According to r2SCAN+rVV10, a randomly substituted solid solution of (Bi₀.₆₂₅Cr₀.₃₇₅)₂Te₃ [R-3m, rhombohedral] has an average magnitude of the local Cr spin moment (atomic spheres) of 3.28 μ_B and an average magnitude of the local Te spin moment (atomic spheres) of 0.10 μ_B.
At the r2SCAN+rVV10 level, a randomly substituted solid solution of Ge₀.₈₆₇Cr₀.₁₃₃Te [R3m, rhombohedral] shows an average magnitude of the local Cr spin moment (atomic spheres) of 3.77 μ_B.
According to r2SCAN+U, a randomly substituted solid solution of Ni₀.₃₃₃Zn₂.₆₆₇V₂O₈ [Cmce, orthorhombic] has an average magnitude of the local Ni spin moment (atomic spheres) of 1.69 μ_B.
According to r2SCAN+U, a random alloy of Zn0.5Mg0.5V2O4 [I41/a] has an average magnitude of the local V spin moment (atomic spheres) of 1.50 μ_B.
According to r²SCAN, a random alloy of CaZr0.5Rh0.5O3 [Pnma] has an average magnitude of the local Rh spin moment (atomic spheres) of 0.51 μ_B and an average magnitude of the local O spin moment (atomic spheres) of 0.06 μ_B.
At the r2SCAN+U level, a randomly substituted solid solution of GdTi₀.₇₅Ga₀.₂₅O₃ [Pnma, orthorhombic] shows an average magnitude of the local Gd spin moment (atomic spheres) of 6.84 μ_B and an average magnitude of the local Ti spin moment (atomic spheres) of 0.66 μ_B.
At the r²SCAN level, a randomly substituted solid solution of (Lu₀.₂₅Bi₀.₇₅)₂Ru₂O₇ [Fd-3m, cubic] shows an average magnitude of the local Ru spin moment (atomic spheres) of 0.99 μ_B.
At the r²SCAN level, a randomly substituted solid solution of Mn₀.₅Sc₀.₅CoSi [Pnma, orthorhombic] shows an average magnitude of the local Mn spin moment (atomic spheres) of 3.57 μ_B, an average magnitude of the local Sc spin moment (atomic spheres) of 0.11 μ_B and an average magnitude of the local Co spin moment (atomic spheres) of 0.49 μ_B.